Computed values

Crystal	Symmetry	Functional	Result
actinium oxide	P-3m1	DFT-r2SCAN	volume of the conventional unit cell (5 atoms) 91.70 Å³
Cd3PbS4	Pm-3m	DFT-HSE06	unit cell volume (Z = 1) 174.8 Å³; volume per atom 21.85 Å³
Al3Pt2	P-3m1	DFT-PBEsol	volume of the conventional unit cell 79.37 Å³; number of atoms in the cell 5
gamma-BBe2FO3	-	DFT-PBE	cell volume V (hexagonal axes) 218.6 Å³; number of formula units Z 3; volume per atom 10.41 Å³
Ti2PbN	R-3m	r²SCAN-L	volume of the unit cell (hexagonal axes) 185.3 Å³; number of formula units Z 3
In2Ga2SSe3	Cm	rVV10	unit-cell volume 435.4 Å³; number of atoms in the cell 16; volume per atom 27.21 Å³
AsGa2P	Pmc2_1	DFT-PBEsol	cell volume 170.5 Å³; number of atoms in the cell 8
pyrite-type germania	-	CHGNet 0.3.0+D3(BJ) (machine-learned potential)	unit cell volume (Z = 4) 106.7 Å³; volume per atom 8.894 Å³
B1 titanium carbide	-	DFT-PBEsol	volume of the unit cell (Z = 4) 79.21 Å³; volume per atom 9.901 Å³
C2Hf5Li2N10	P-3m1	DFT-r2SCAN	volume of the conventional unit cell (Z = 1) 220.4 Å³
CoNi2Si4W2	P3m1	DFT (LDA)	cell volume V 121.5 Å³; number of atoms in the cell 9
AlInN2	Pmn2_1	PET-OMat-S (machine-learned potential)	unit cell volume 104.5 Å³; number of atoms in the cell 8
Pd2ScZn	I4/mmm	DFT-r2SCAN	unit-cell volume (Z = 2) 124.8 Å³
zinc selenide	P4_2/mnm	PET-OMat-S+D3(BJ) (machine-learned potential)	unit cell volume 190.9 Å³; number of atoms in the cell 8
copper disulfide	P4_2/mnm	DFT-r2SCAN	unit cell volume 244.8 Å³; number of atoms in the cell 12; volume per atom 20.40 Å³
Hf2PtW3	R-3m	mBEEF	cell volume (hexagonal axes) 310.7 Å³; number of atoms in the cell 18